Simulation summary

At the r²SCAN+rVV10 level, amorphous Si62N32H6 (density 2.383 g/cm³) (remark: a learned potential made the glass; this method failed its lab check; its conductivities tend to be low) shows an Allen-Feldman thermal conductivity at 100 K of 0.401 W/(m K), an Allen-Feldman thermal conductivity at 150 K of 0.573 W/(m K), an Allen-Feldman thermal conductivity at 200 K of 0.683 W/(m K), an Allen-Feldman thermal conductivity at 250 K of 0.756 W/(m K), an Allen-Feldman thermal conductivity at 400 K of 0.864 W/(m K) and an Allen-Feldman thermal conductivity at 500 K of 0.897 W/(m K). At the r²SCAN+rVV10 level, CuSeO3 in P21/c, No. 14 (remark: without LO-TO splitting) shows a highest Γ-point phonon frequency of 839 cm^-1. At the r²SCAN level, Ga2O3 in Pbcn, No. 60 (at 300 K) shows a lattice thermal conductivity along the a axis within a single 100 nm grain of 6.5 W/(m K), a κL along b in a single 100 nm grain of 6.8 W/(m K) and a c-axis κph within one 100 nm crystallite of 6.5 W/(m K). At the r²SCAN level, SrCa2SbN in P4/mmm shows a compression modulus of 58 GPa. According to r²SCAN, Cu2SrF8 in I-4, No. 82 has a C11 of 55.4 GPa, a C12 of 33.3 GPa, a C13 of 28.1 GPa, a C33 of 41.2 GPa, a C44 of 8.7 GPa and a C66 of 12.6 GPa. At the HSE level, a (0001) slab of NiO2H2 in P-3m1, No. 164 (top layer H, then O, from the bulk band edges) shows an E_vac − E_CBM of -0.7 eV. At the r²SCAN level, ZrSi2 on InP(110) shows an interface energy E_int of 0.70 J m-2. At the r²SCAN+U level, Os2MnO6 in Pbcn, No. 60 shows an average volume per atom of 11 Å³ per atom. At the HSE level, CuBa4LiC2O10 in I-42m, No. 121 (+1.5% uniaxial strain along [100], other dimensions held) shows a lowest zone-center optical phonon frequency (negative if imaginary) of -61.97 cm^-1. According to r²SCAN, a neutral Ag vacancy in chalcopyrite AgGaS2 in I-42d (Ag-rich) has a formation energy before geometry optimization of 1.25 eV. At the r²SCAN level, CrVTaB2 in I4/m, No. 87 shows a density of 9.72 g/cm^3, a ΔE vs. competing phases of 58 meV per atom, a crystal binding energy relative to isolated atoms of 6.37 eV per atom and a density of states at the Fermi energy of 0.26 per eV per atom. At the r²SCAN+rVV10 level, Ba2GeBiAs in P21/m shows an ωp of 1.06 eV, a Fermi velocity vF (rms) of 3.58 ×10⁵ m/s, an electrical resistivity times electron MFP of 163 ×10⁻¹⁶ Ω m², a minimum plasma frequency of 0.76 eV, a largest principal plasma frequency of 1.46 eV and a ρλ product along the best axis of 94.1 ×10⁻¹⁶ Ω m². At the HSE level, AgBaPS4 in I-4, No. 82 shows a high-frequency relative permittivity of 4.33, a refractive index of 2.08, a birefringence magnitude of 0.202, a sub-bandgap reflectance of 0.123 and a clamped-ion polarisability of 24.7 Å³ per formula unit. According to DD-RSH-CAM with spin-orbit coupling, UCaSr2O6 in P21/c, No. 14 has a calculated excess of the smallest direct bandgap over the fundamental bandgap at the DD-RSH-CAM level of 0.03 eV. According to r²SCAN, Zr3Nb6C8 in P-31m has a modulus of rigidity (G) of 174 GPa and a Young's modulus E of 421 GPa. According to r²SCAN with HSE06 band edges, a N substitutional on O in VTaO5 in P21/c, No. 14 (site 4e at 0.2 0.25 0.37) has a zero-phonon energy for electron capture at a centre of charge 0 of 1.92 eV, a structural relaxation energy after a defect of charge 0 captures an electron of 1.10 eV, a mean phonon energy Eph for capture of an electron by the 0 charge state of 71 meV, a lower bound on the Huang–Rhys factor S for electron capture in charge state 0 of 15.5, a classical electron capture barrier for charge state 0 of 0.15 eV and a photoluminescence peak energy for radiative recombination of a conduction-band electron with the defect in charge state 0 of 0.82 eV. At the r²SCAN level, BiLu2Te in C2/m, No. 12 shows a density of electronic states g(E) within roughly 0.4 eV on either side of the Fermi level of 0.404 states/eV per atom and a maximum phonon frequency at Γ (simulation cell) of 137.2 cm^-1. According to r²SCAN+rVV10, C6H16F2N2O6SU in P-1, No. 2 has a ⟨q_Bader⟩(N) of -1.15 e, a ⟨q_Bader⟩(H) of 0.21 e, a ⟨q_Bader⟩(U) of 3.15 e, a ⟨q_Bader⟩(C) of 0.11 e, a ⟨q_Bader⟩(O) of -1.24 e and a ⟨q_Bader⟩(S) of 4.08 e. At the HSE level, Pd18Ta2Cd3Zn in I4mm, No. 107 shows a ΔHf of -0.5 eV per atom. At the r²SCAN+rVV10 level, AgIO2F2 in Cmcm, No. 63 shows a conduction-band effective mass of 1.20 m₀. At the r²SCAN+rVV10 level, the cubic SrPd2 (111)/tetragonal PbTiO3 (100) interface (remark: this method failed a lab check: work of separation) shows a W_sep of 1.53 J m-2. At the r²SCAN+rVV10 level, Fm-3m NaCl(100) on Cmc21 HfGeTe4(010), fit 2 shows a W_sep of 0.144 J m-2, a minimum atom–atom distance between film and substrate of 3.18 Å and an interface dipole potential of 0.0202 eV. According to r²SCAN and r²SCAN+rVV10, MoWS4 in Amm2, No. 38 has a maximum polar LO phonon wavenumber of 459 cm^-1. According to r²SCAN, LiF in P63/mmc has a ΔHf of -3.1 eV per atom. As measured, LiF (rock salt, Fm-3m) has a formation enthalpy of -3.17 eV/atom. According to r²SCAN, P2Te2O9 in Cc, No. 9 (remark: signs depend on the cell's orientation) has an ionic contribution to the electro-optic coefficient r33 of 3.38 pm/V, an ionic contribution to the electro-optic coefficient r51 of -1.04 pm/V, an ionic contribution to the electro-optic coefficient r62 of -0.69 pm/V, an ionic contribution to the electro-optic coefficient r31 of -0.58 pm/V, an ionic contribution to the electro-optic coefficient r21 of -0.12 pm/V and an ionic contribution to the electro-optic coefficient r23 of -0.57 pm/V. According to r²SCAN, ZnPdMgSc in F-43m, No. 216 has a modulus of rigidity (G) of 39.4 GPa, a Young's modulus E of 103 GPa, a Poisson coefficient of 0.31, a density of 5.82 g/cm^3, a bulk modulus of elasticity of 91.9 GPa and a universal anisotropic index of 1.1. At the r²SCAN level, Ru2GdGe2 in I4/mmm, No. 139 shows an ωp of 4.39 eV, a Fermi velocity vF (rms) of 5.31 ×10⁵ m/s, an electrical resistivity times electron MFP of 14.3 ×10⁻¹⁶ Ω m², a minimum plasma frequency of 3.72 eV, a largest principal plasma frequency of 5.49 eV and a ρλ product along the best axis of 9.57 ×10⁻¹⁶ Ω m². According to r²SCAN shifted to the HSE06 gap + SOC, Bi2KSbO6 in R3, No. 146 has an optical absorption edge at 1 μm⁻¹ (direct transitions only) of 3.33 eV, a calculated optical absorption onset relative to Eg of 0.20 eV, an optical absorption edge at 10 μm⁻¹ (direct transitions only) of 3.34 eV, a direct optical absorption coefficient α at λ = 589 nm of 0.00 per μm and a limiting efficiency of a 0.5-micrometre-thick solar cell based on the direct absorption spectrum of 2.0 %. At the HSE06+D3(BJ) level, CI2OS in P21/c, No. 14 shows an average volume per atom of 27 Å³ per atom. At the r²SCAN level, Ti16Sn3MoO40 in P1 shows a highest magnetic moment on any atom of 0.93 μB, a saturation magnetic polarisation Js of 0.00 T and an energy gain of the FM state over the most stable alternative spin configuration of -12 meV per magnetic atom. According to HSE, MgBa2As2 in Cmc21, No. 36 has a calculated minimum vertical gap between the valence and conduction bands of 1.56 eV and a bandgap calculated with spin–orbit coupling (SOC) of 1.42 eV. At the HSE level, Ti4FeMgO10 in Amm2, No. 38 shows a calculated bandgap energy of 2.0 eV.